Calculated properties

r2SCAN+rVV10 and r2SCAN gives Mg2TeS [I-42d] (remark: signs depend on the cell's orientation) a piezoelectric stress coefficient e14 of -0.25 C/m2 and a piezoelectric stress coefficient e36 of -0.22 C/m2.